Computed values

Within r²SCAN+rVV10, intermetallic Ba2AgBi2 [C2/m, no. 12] is found to have an energy above hull of 62 meV/atom, a cohesive energy of 3.40 eV/atom, a states at Fermi level of 0.05 per eV per atom, an unenhanced Sommerfeld coefficient of 0.60 mJ/(mol K²), a density of 7.29 g/cm³ and a formation energy with spin-orbit coupling of -0.844 eV/atom.
Within r2SCAN, intermetallic UZrRh6 [P4/mmm, no. 123] is found to have an energy above hull of 0.0 meV/atom, a cohesive energy of 6.23 eV/atom, a states at Fermi level of 0.66 per eV per atom, an unenhanced Sommerfeld coefficient of 12.40 mJ/(mol K²), a density of 12.69 g/cm³ and a formation energy with spin-orbit coupling of -0.784 eV/atom.
Within r²SCAN+rVV10, CuHfSnS3 [Pmma] is found to have an energy above hull of 106 meV/atom, a cohesive energy of 4.90 eV/atom, a states at Fermi level of 0.21 per eV per atom, an unenhanced Sommerfeld coefficient of 2.94 mJ/(mol K²), a density of 5.99 g/cm³ and a formation energy with spin-orbit coupling of -0.976 eV/atom.
nickel palladium platinum antimonide (Ni2PdPt3Sb6) [R-3, no. 148] was studied in PBEsol+DMFT, where its electronic heat capacity coefficient γ equals 14.93 mJ/(mol K²).
Within r2SCAN, Al2Cu2HfPd2Zr [P-4m2, no. 115] is found to have an energy above hull of 18 meV/atom, a cohesive energy of 5.01 eV/atom, a states at Fermi level of 0.36 per eV per atom, an unenhanced Sommerfeld coefficient of 6.80 mJ/(mol K²), a density of 8.79 g/cm³ and a formation energy with spin-orbit coupling of -0.611 eV/atom.
Within a learned potential, harmonic, at constant volume, without any electrons' part, on a structure that the potential relaxed and DFT didn't, copper zinc sulfide (Cu2Zn3S4) [Cm, no. 8] is found to have a harmonic heat capacity at 298 K by a learned potential of 203.4 J/(mol K).
YPd3Ga2 [P6/mmm] was studied in r2SCAN, where its energy above hull equals 49 meV/atom, its cohesive energy equals 4.49 eV/atom, its states at Fermi level equals 0.53 per eV per atom, its unenhanced Sommerfeld coefficient equals 7.44 mJ/(mol K²) and its density equals 8.67 g/cm³.
Ti2PdCu3Al2 [P-4m2] was studied in r2SCAN, where its energy above hull equals 0.0 meV/atom, its cohesive energy equals 4.50 eV/atom, its states at Fermi level equals 0.30 per eV per atom, its unenhanced Sommerfeld coefficient equals 5.68 mJ/(mol K²) and its density equals 6.72 g/cm³.